At the TPSS level, beta-InGaO3 shows a volume of the unit cell (20 atoms) of 236.6 Å³.

According to PBEsol, rhombohedral GaBiTe2 in R-3m has a unit cell volume (hexagonal axes, 12 atoms) of 355.5 Å³.

At the r²SCAN level, monoclinic Sc6As2S in C2/m shows a unit cell volume of 365.8 Å³ and a number of atoms in the cell of 18.

According to r²SCAN, tetragonal TaNi2B2 in I4/mmm has a unit cell volume (10 atoms) of 95.90 Å³.